{"formula": "BaAl4Se7", "sg": "Pc", "xc": "HSEsol", "enthalpy of formation [eV/atom]": -1.27}
{"formula": "BaCuO2", "sg": "P63/mmc", "xc": "r²SCAN", "enthalpy of formation [eV/atom]": -1.69}
{"formula": "La6Ir3Au2", "sg": "C2/m", "xc": "r²SCAN", "enthalpy of formation [eV/atom]": -0.82}
{"formula": "Li4PaS5", "sg": "I4/m", "xc": "r²SCAN", "enthalpy of formation [eV/atom]": -1.48}
{"formula": "PrRuSi", "sg": "P4/nmm", "xc": "r²SCAN", "enthalpy of formation [eV/atom]": -0.83}
{"formula": "Na3Nd2DyTe6", "sg": "C2/m", "xc": "r2SCAN+rVV10", "enthalpy of formation [eV/atom]": -1.57}
{"formula": "WPt2Cu", "sg": "P4/mmm", "xc": "LDA", "enthalpy of formation [eV/atom]": -0.28}
{"formula": "Au2PSe", "sg": "R-3m", "xc": "r²SCAN", "enthalpy of formation [eV/atom]": 0.13}